Formula & Space group & Case & Functional & Remark & Result \\
\hline
orthorhombic Ga$_{9}$Ni$_{2}$Y$_{3}$ & Immm & - & r²SCAN & - & bulk modulus 94 GPa \\
monoclinic AuInSb$_{4}$Sn$_{4}$ & P2 & - & OFR2 & - & density of states N(E) averaged over approximately E$_{F}$ ± 0.2 eV 0.497 states/eV per atom \\
K2HoScTe4 & P2/m & - & r²SCAN+rVV10 & - & electron effective mass m* 0.68 m_0 \\
hexagonal Lu$_{3}$Th & P6$_{3}$/mmc & - & r²SCAN, for the best-conducting or the mean polarisation & above a zero of ε1 at 8.13 eV that is too damped to count & energy of the first plasmon for the polarisation of highest conductivity or averaged over polarisations 13.26 eV \\
orthorhombic ClTeY & Pmmn & - & HSE06 & - & calculated band-gap energy 1.88 eV \\
WNi2 & P6/mmm & (10-10) surface, 7.0 Å film & MEAM (force field) & - & surface formation energy 4.32 J m-2 \\
monoclinic BaNaO$_{7}$ScSi$_{2}$ & P2$_{1}$/m & conduction-band electrons & r²SCAN+SOC & - & 600 K Seebeck coefficient when doped to 1e+18 carriers per cubic centimeter -531 μV/K; 600 K Seebeck coefficient when doped to 1e+19 carriers per cubic centimeter -336 μV/K; 600 K Seebeck coefficient when doped to 1e+20 carriers per cubic centimeter -167 μV/K; 600 K Seebeck coefficient when doped to 1e+21 carriers per cubic centimeter -89 μV/K \\
body-centered cubic Li(110) deposited on pyrochlore-type La$_{2}$Zr$_{2}$O$_{7}$(110) & - & - & r²SCAN+rVV10 & - & minimum interfacial distance 1.80 angstrom; potential step due to the interface dipole 1.18 eV \\
cubic AgAuGaSc & F$\bar{4}$3m & - & r²SCAN & - & plasma frequency 5.09 eV; rms Fermi velocity ⟨v_F²⟩^(1/2) 7.15 ×10⁵ m/s; electrical resistivity times electron MFP 14.0 ×10⁻¹⁶ Ω m² \\
triclinic C$_{15}$H$_{14}$N$_{4}$O$_{5}$ & P$\bar{1}$ & - & HSE06 & - & calculated lowest direct bandgap 3.42 eV; calculated band gap with SOC 3.40 eV \\
triclinic C$_{18}$H$_{22}$CuN$_{4}$O$_{8}$ & P$\bar{1}$ & - & r²SCAN+rVV10 & - & volume per atom 8.6 Å³/atom \\
VMo2TaS8 & Pmm2 & - & r²SCAN+D3(BJ) & - & lowest zone-centre optic mode frequency (negative when imaginary) 27.06 cm⁻¹ \\
PtSnS4 & C2/m & at 600 K & r²SCAN+rVV10 & - & lattice contribution to the thermal conductivity parallel to a 1.8 W/(m·K); lattice thermal conductivity along the b axis 21 W/(m·K); κ$_{ph}$ ∥ c 17 W/(m·K) \\
trigonal Al$_{2}$CaMgPd$_{2}$ & P$\bar{3}$m1 & - & PBEsol & - & E$_{f}$ -0.65 eV/atom \\
rhombohedral InS & R$\bar{3}$m & - & r²SCAN shifted to the HSE06 gap & - & calculated blueshift of the absorption onset from the bandgap 0.79 eV; threshold energy for direct absorption of 10 per micrometer 1.91 eV; optical absorption coefficient for vertical transitions at a wavelength of 589 nm 22 per μm; theoretical maximum power conversion efficiency of a 0.5 μm thick solar cell from direct absorption 10.6 % \\
cubic AlCu$_{2}$Ti & Fm$\bar{3}$m & lattice fixed to that of TiIr$_{2}$Al & r²SCAN+SOC & - & calculated band-gap energy 0.00 eV \\
tetragonal CaGeTe$_{2}$ & P4/mmm & - & r²SCAN+rVV10 & - & E$_{f}$ -0.92 eV/atom \\
rhombohedral CdMgPd$_{3}$Si & R3m & ε = +1.6% along [1$\bar{1}$00], all other strain components zero & r²SCAN & without LO-TO splitting & highest-frequency Γ mode without LO–TO splitting 339 cm⁻¹ \\
cuprite Cu$_{2}$O(110) deposited on tetragonal CuInSe$_{2}$(101), coincidence cell 2 & - & - & r²SCAN+rVV10 & - & separation work 0.807 J m-2; minimum interfacial distance 2.32 angstrom; potential step due to the interface dipole -0.333 eV \\
triclinic CGeO$_{7}$Y$_{2}$ & P$\bar{1}$ & - & r²SCAN & - & rms displacement of C along the a axis at 298 K 0.075 angstrom; rms vibrational amplitude of C in the b direction at 298 K 0.075 angstrom; 298 K rms displacement ⟨u_c²⟩^(1/2) of carbon atoms 0.076 angstrom; rms displacement of O along the a axis at 298 K 0.085 angstrom; rms vibrational amplitude of O in the b direction at 298 K 0.090 angstrom; 298 K rms displacement ⟨u_c²⟩^(1/2) of oxygen atoms 0.091 angstrom \\
tetragonal Au$_{4}$RbY$_{2}$ (001) surface & I4/mmm & - & r²SCAN & - & E$_{vac}$ − E$_{F}$ 1.37 eV \\
tetragonal BaGe$_{2}$N$_{4}$Sc$_{6}$ & P4/mmm & - & r²SCAN & - & D$_{calc}$ 4.64 g cm⁻³; energy relative to the most stable decomposition products 166 meV atom⁻¹; cohesive energy 5.58 eV/atom; density of states at the Fermi energy 0.07 per eV per atom \\
hexagonal B$_{6}$Lu$_{2}$Mg & P6/mmm & - & r²SCAN & - & D$_{calc}$ 7.598 g cm⁻³; average nearest-neighbour interatomic distance 2.087 angstrom; a-axis length 5.512 angstrom; c-axis length 3.647 angstrom; avg. distance from Lu to its 12 NNs 2.588 angstrom \\
hexagonal AsGeMn$_{2}$ & P$\bar{6}$m2 & - & r²SCAN & - & largest site-resolved magnetic moment 3.49 μB; saturation magnetic polarisation J$_{s}$ 1.16 T; abs(P(E$_{F}$)) 3 %; ferromagnetic stabilization energy relative to the lowest competing magnetic order 6 meV per magnetic atom \\
orthorhombic IrNb$_{14}$Ru & Cmmm & - & r²SCAN & - & plasma frequency 5.94 eV; rms Fermi velocity ⟨v_F²⟩^(1/2) 5.35 ×10⁵ m/s; electrical resistivity times electron MFP 8.05 ×10⁻¹⁶ Ω m²; lowest plasma frequency ω$_{p}$ 5.04 eV; ω$_{p}$,max 6.98 eV; figure of merit ρλ along the optimal transport axis 5.98 ×10⁻¹⁶ Ω m² \\
monoclinic N$_{2}$NpSmTe & P2$_{1}$/m & - & r²SCAN & - & minimum Np–N interatomic distance 2.01 angstrom; minimum Sm–N interatomic distance 2.36 angstrom; minimum Sm–Te interatomic distance 3.20 angstrom \\
ScIn2N3 & P3m1 & - & PBEsol & doubtful & average ε$_{∞}$ 8.237; long-wavelength index of refraction (isotropic average) 2.870 \\
amorphous La0.7Ba0.3O1.35 on Si & - & - & r²SCAN & a learned potential made the glass; this method failed its lab check & insulator mass density ρ 5.517 g cm⁻³; relative permittivity of the insulating film at optical frequencies 3.842 \\
hexagonal BaCF$_{2}$MnO$_{3}$ & P6$_{3}$/m & T = 300 K & r²SCAN+U & - & a-axis lattice thermal conductivity of a single 100 nm grain 1.2 W/(m·K); lattice thermal conductivity along the b axis within a single 100 nm grain 1.2 W/(m·K); c-axis κ$_{ph}$ within one 100 nm crystallite 1.3 W/(m·K) \\
C11H9AgClN3S & P-1 & - & r²SCAN & - & non-SOC r2SCAN band gap 2.93 eV \\
rhombohedral CdH$_{6}$Pt & R$\bar{3}$ & - & SevenNet-l3i5 (machine-learned potential) & - & Hill shear modulus 3.56 GPa; modulus of elasticity (Hill average) 10.06 GPa; C11 27.12 GPa; C12 12.51 GPa; C13 13.46 GPa; C33 40.44 GPa \\
trigonal HgMgSe$_{2}$ & P3m1 & point defect Se$_{i}$ & r²SCAN+rVV10 with HSE06 band edges & - & unpaired-spin count for q = +2 0.00; unpaired-spin count for q = +1 1; unpaired-spin count for q = 0 0.00 \\